DFT results

According to r2SCAN+U+rVV10, lead manganese bromide (PbMn3Br8) (space group #166) has a magnitude of ms(Mn) with SOC of 4.58 μB.
At the r2SCAN+U level, NpRb2Br4F2 (space group #12) shows a magnitude of ms(Np) with SOC of 2.40 μB and a net spin magnetisation including spin-orbit coupling of 2.87 μB per formula unit.
According to r2SCAN meta-GGA, UCe2Se3S3 (space group #189) has a magnitude of ms(Ce) with SOC of 0.54 μB, a magnitude of ms(U) with SOC of 1.31 μB and a net spin magnetisation including spin-orbit coupling of 1.93 μB per formula unit.
According to r2SCAN meta-GGA, intermetallic HfFeAl2 (space group #11) has a magnitude of ms(Fe) with SOC of 2.13 μB.